Formula	Space group	Case	Method	Remark	Result
CaS(100) [Fm3̄m] on top of SrSnO₃(010) [Pnma]	-	-	r2SCAN+rVV10	-	work of separation 2.06 J/m^2; shortest nearest-neighbour distance across the interface 2.40 Å; interface dipole (ID) 0.119 eV
C2 Sb1 Sc4 Si1	P6̄m2	-	r2SCAN meta-GGA	-	average partial charge on scandium by Bader partitioning 1.66 e; average partial charge on silicon by Bader partitioning -1.27 e; average partial charge on carbon by Bader partitioning -2.21 e; average partial charge on antimony by Bader partitioning -0.97 e
NbSe3	P21/m	-	DFT (PBEsol)	-	lattice constant a 10.071 Å; unit-cell edge length b 3.453 Å; c-axis length 15.473 Å; crystallographic angle β 108.94 deg
Ag1 Mn1 O3	Cmmm	-	r2SCAN+U	-	formation enthalpy -1.15 eV atom⁻¹
Au2 Cu1 In3 La3	P6̄2m	-	r2SCAN meta-GGA	-	Au 5d PDOS per atom integrated over occupied states 9.5; centre of gravity of the occupied Au 5d states with respect to the Fermi energy -5.14 eV; In 5s PDOS per atom integrated over occupied states 1.2; centre of gravity of the occupied In 5s states with respect to the Fermi energy -5.55 eV; In 5p PDOS per atom integrated over occupied states 2.3; centre of gravity of the occupied In 5p states with respect to the Fermi energy -2.27 eV
C₁₆H₁₈ClNO	P1̄	-	r2SCAN+rVV10	-	EFG Vzz (O) -11.9 ×10²¹ V/m²; ηQ(O) 0.49; abs(CQ) for O 7.38 MHz; max. NQR freq. (O) 2.12 MHz; EFG Vzz (N) -6.90 ×10²¹ V/m²; ηQ(N) 0.27
Li3PrBi2	P-3m1	(10-10) surface, ending in Li (out of LiBi) over Bi (out of LiBi) and LiPr	r2SCAN meta-GGA	-	surface energy γ 0.71 J/m^2
Ba1 Cu12 Si6	R3̄m	-	r2SCAN meta-GGA	-	average partial charge on barium by Bader partitioning 1.30 e; average partial charge on copper by Bader partitioning -0.08 e; average partial charge on silicon by Bader partitioning -0.06 e
amorphous Ta90Pb10 oxide	-	-	r2SCAN+rVV10	a learned potential made the glass	harmonic lattice specific heat CV at 500 K 0.333 kJ/(kg K); harmonic lattice specific heat CV at 600 K 0.345 kJ/(kg K)
Ge1 Mg1 Sb2	I4̄2d	-	r2SCAN+SOC	The undoped crystal's own electrons and holes change the coefficient by 10 μV/K or more up to 10¹⁸ per cm³ at 600 K and up to 10¹⁹ at 900 K, and the second set's often at heavier doping and lower temperature too. Those values hang on the gap, and on giving electrons and holes the same relaxation time. r2SCAN usually makes a gap too narrow. HSE06 gives these bands a gap of 0.87 eV	intrinsic σ/τ along the a axis at 300 K 7.9e-06 ×10¹⁸ per Ω m s; intrinsic σ/τ along the a axis at 600 K 0.012 ×10¹⁸ per Ω m s; intrinsic σ/τ along the a axis at 900 K 0.19 ×10¹⁸ per Ω m s; σcc/τ at zero doping and T = 300 K 1.2e-05 ×10¹⁸ per Ω m s; σcc/τ at zero doping and T = 600 K 0.014 ×10¹⁸ per Ω m s; σcc/τ at zero doping and T = 900 K 0.20 ×10¹⁸ per Ω m s
HfZrPt6	P4/mmm	-	r2SCAN meta-GGA	-	unscreened Drude plasma energy 2.22 eV; lowest volume plasmon energy Ep 13.00 eV; solar-weighted absorptance of an optically thick sample 44 %; visible light transmittance of a 10 nm film 14 %; hyperbolic bandwidth 0.00 eV; ⟨ε2^inter⟩ (800–2500 nm) 10
Bi1 Se1 Te1	C2/m	p-type carriers	r2SCAN+SOC	The undoped crystal's own electrons and holes change the coefficient by 10 μV/K or more up to 10¹⁹ per cm³ at 600 K and up to 10²⁰ at 900 K, and the second set's often at heavier doping and lower temperature too. Those values hang on the gap, and on giving electrons and holes the same relaxation time. r2SCAN usually makes a gap too narrow. HSE06 gives these bands a gap of 0.33 eV	(S²σ/τ)_max at T = 300 K 16 ×10¹⁰ W/(m K² s); (S²σ/τ)_max at T = 600 K 43 ×10¹⁰ W/(m K² s); (S²σ/τ)_max at T = 900 K 63 ×10¹⁰ W/(m K² s)
Co1 In5 Lu1	P4/mmm	-	DFT (PBEsol)	-	ρ(300 K) 13.3 uOhm cm
Ca1 Cl6 K1 Sc1	P3̄1c	-	r2SCAN+rVV10 shifted to the HSE06 gap	-	zero-frequency electronic refractive index 1.66; ε∞ 2.76; real refractive index (589 nm) 1.69; birefringence in the long-wavelength limit 0.014; refractive-index anisotropy at 589 nm 0.015; Abbe coefficient 38
LaSc4Pd5	P4/mmm	-	phonons alone in PBEsol, at 300 K	-	electron MFP at 300 K 6.8 nm
Rh2CoGa	Fm-3m	-	r2SCAN meta-GGA	-	fractional change in magnetic moment per fractional change in volume 0.33; hydrostatic bulk modulus 220 GPa